## ScAsO3 (space group #160)
DD-RSH-CAM results
calculated band gap: 6.98 eV

## NixCo1−xAl (x = 0.233) (space group #221), substitutionally disordered alloy
r²SCAN results
ΔH_mix: 9.2 meV/atom
regular solution parameter Ω: 0.103 eV per shared site
density ρ: 6.19 g/cm^3
volume expansion relative to Vegard's rule: 0.4 %

## RaCe2VO5 (space group #71)
r2SCAN+U shifted to the HSE06 gap results
calculated offset of the absorption onset above the band gap: 0.04 eV
lowest photon energy with direct absorption coefficient α_dir ≥ 10 μm⁻¹: 2.17 eV
589 nm absorption coefficient due to k-conserving transitions: 9.1 per μm
η_max of an ideal 0.5 μm thick solar cell (direct transitions only): 31.3 %

## BaCu6Te6S (space group #3)
r²SCAN results
D(E_F) with spin-orbit interaction: 0.03 per eV per atom

## Ti6Al2N (space group I4/mmm)
PBEsol+DMFT at 600 K with a fixed double counting, paramagnetic results
charge gap of the paramagnetic DMFT solution: 0.0 eV
m*/m_DFT from DMFT: 1.26
γ per formula unit (DMFT): 32.9 mJ/(mol K²)
maximum DMFT instantaneous local moment √⟨m_z²⟩: 1.64 Bohr magnetons
largest screened local moment along one axis from paramagnetic DMFT: 0.23 Bohr magnetons

## Mg3Ir2Ag, (110) film, about 11 Å thick (on the ordered crystal's own axes)
HSE06 results
average DOS within approximately ±0.2 eV of the Fermi level: 0.260 states/eV per atom

## Ag2Mn4GeTe3 (space group #115)
r2SCAN+rVV10 results
cell volume per atom: 24.7 Å3/atom

## triclinic Chevrel phase EuMo6S8
r²SCAN results
intraband plasma frequency: 1.24 eV
rms band velocity at the Fermi level: 1.18 ×10⁵ m/s
ρ_0λ product: 43.6 ×10⁻¹⁶ Ω m²
plasma frequency along the direction where it is lowest: 1.08 eV
maximum Drude plasma frequency: 1.46 eV
best-axis ρλ: 31.6 ×10⁻¹⁶ Ω m²

## Nb14RuIr (space group #65)
r²SCAN results
interband part of Im ε(ω) at a photon energy of 0.5 eV: 104
interband part of Im ε(ω) at a photon energy of 0.75 eV: 58
interband part of Im ε(ω) at a photon energy of 1 eV: 47
interband part of Im ε(ω) at a photon energy of 1.25 eV: 42
interband part of Im ε(ω) at a photon energy of 1.5 eV: 37
interband part of Im ε(ω) at a photon energy of 2 eV: 28

## Sr3BSbO3 (space group P63/mmc), Ge substituting for Sb, 1 in 6
HSE06 results
remark: doubtful: it includes the strain energy of another functional's geometry
ΔE_sub: 2.53 eV

## Ta4NbW5 (space group #123)
HSE06 results
lowest zone-center optical phonon frequency (negative if imaginary): 32.50 cm^-1

## PdSnS (space group #29), conduction electrons
r2SCAN + spin-orbit coupling results
remark: The undoped crystal's own electrons and holes change the coefficient by 10 μV/K or more up to 10¹⁸ per cm³ at 300 K, up to 10¹⁹ at 600 K and up to 10²⁰ at 900 K, and the second set's often at heavier doping and lower temperature too. Those values hang on the gap, and on giving electrons and holes the same relaxation time. r2SCAN usually makes a gap too narrow. HSE06 gives these bands a gap of 0.33 eV
peak relaxation-time-normalized power factor at 300 K with S at least 100 μV K⁻¹ in absolute value: 10 ×10¹⁰ W/(m K² s)

## NaLiNH (space group #62)
r²SCAN results
calculated band gap: 1.57 eV

## Sr6Cr2Ge3WO18 (space group #164), element: O, temperature: 1200, vacancies: 2
PET-OMat corrected by r2SCAN, by classical dynamics results
log₁₀ of the oxygen self-diffusion coefficient (or its upper limit) from molecular dynamics with a DFT-corrected interatomic potential at 1200 K with 2% of O sites vacant: -6.42 cm²/s
base-10 logarithm of the oxygen ion conductivity (or its upper limit) at 1200 K with 2% vacancies on the oxygen sublattice from molecular dynamics using a DFT-corrected interatomic potential: -0.68 S/cm
activation energy for O diffusion with 2% O vacancies from MD with a DFT-corrected potential: 0.54 eV

## AgAlSiSe4 (space group #82), Se on the Al site (Se_Al)
HSE06 results
(0/1+) donor level above the valence band: 0.63 eV
donor ionization energy (0/1+): 2.31 eV
acceptor ionization energy (1−/0): 1.16 eV
(1−/0) acceptor level below the conduction band: 1.78 eV
(3−/1−) transition level above the valence band: 2.41 eV
(3−/1−) transition level below the conduction band: 0.53 eV

## CaNb4Pd2 (space group #1)
r²SCAN results
density ρ: 8.05 g/cm^3
energy relative to competing phases: 46 meV/atom
cohesive energy of the solid: 5.41 eV/atom
electronic density of states at the Fermi level N(E_F): 0.93 per eV per atom